DFT results

formula & space group & functional & remark & result \\
\hline
Bi$_3$SbS$_6$ & P2$_1$/m & r2SCAN with spin–orbit coupling & The undoped crystal's own electrons and holes change the coefficient by 10 μV/K or more up to 10¹⁹ per cm³ at 900 K, and the second set's often at heavier doping and lower temperature too. Those values, of which some even have their sign reversed, hang on the gap, and on giving electrons and holes the same relaxation time. r2SCAN usually makes a gap too narrow. HSE06 gives these bands a gap of 1.19 eV & undoped Seebeck coefficient (600 K) -485 μV/K; undoped Seebeck coefficient (900 K) -323 μV/K \\
AlPtY & Pnma & r²SCAN & - & colour CIELAB (L*) 76; colour CIELAB (a*) 3; colour CIELAB (b*) 1; colour CIELAB (C*) 3 \\